Task: estimate the r²SCAN result for orthorhombic Ag2GeHgSe2Te2 in Fmm2 (-3% [100] uniaxial strain).
Answer: volume per atom 29.2 Å3/atom

Task: estimate the SevenNet-0 (machine-learned potential) result for tetragonal Au2Ni5Sn in I4/mmm.
Answer: volume per atom 13.8 Å3/atom

Q: What does r²SCAN give for rhombohedral La2LiNiO6 in R-3?
A: The volume per atom is 11.1 Å3/atom.

Q: What does SevenNet-l3i5 (machine-learned potential) give for trigonal CsMg2NaSb2 in P-3m1?
A: The volume per atom is 32.6 Å3/atom.

Q: What does r²SCAN give for orthorhombic Mn4Sm3Sn4 in Immm?
A: The volume per atom is 23.2 Å3/atom.

Q: What does r2SCANh give for tetragonal Cl3CsIn in I4/m?
A: The volume per atom is 32.4 Å3/atom.

Q: What does GGA-PBEsol give for Pd3Ir3GeSi2 in P-6?
A: The volume per atom is 14.2 Å3/atom.

Q: What does PET-OMAD-S+D3(BJ) (machine-learned potential) give for orthorhombic Cu2GeHgSe2Te2 in Amm2 (+3.6% [100] uniaxial strain)?
A: The volume per atom is 24.6 Å3/atom.